According to r2SCAN+rVV10, Mn₅TeCl₉ (P-3m1, #164) has an energy of formation of -1.53 eV/atom. At the r2SCAN+D3(BJ)+SOC level, TiSnS₂Te₂ (P3m1, #156) shows an energy of formation of -0.71 eV/atom. At the r2SCAN+rVV10 level, AgZnBSe₃ (I-4, #82) shows an energy of formation of -0.35 eV/atom. According to DFT-r2SCAN, Fr₂LiGa₃F₁₂ (R-3m, #166) has an energy of formation of -3.03 eV/atom. According to DFT-r2SCAN, orthorhombic perovskite AgNbO₃ (Pbcm, #57) has an energy of formation of -2.09 eV/atom. At the DFT-r2SCAN level, Sc6WN8 (R-3m) shows an energy of formation of -1.77 eV/atom. At the DFT-r2SCAN level, YHfSi (P4/nmm, #129) shows an energy of formation of -0.68 eV/atom. At the r2SCAN+rVV10 level, BaAg9 (Cmmm) shows an energy of formation of -0.06 eV/atom. At the DFT-r2SCAN level, Li₃Mg₂NbO₆ (Fddd, #70) shows an energy of formation of -2.75 eV/atom. According to r2SCANh, Sn8Nb7O24(AsO4) (Cm) has an energy of formation of -2.13 eV/atom. At the PET-MAD-S 1.6 (machine-learned potential) level, SrYIr4 (F-43m) shows an energy of formation of -0.61 eV/atom. According to MS2, A15 Nb₃Ir has an energy of formation of -0.44 eV/atom.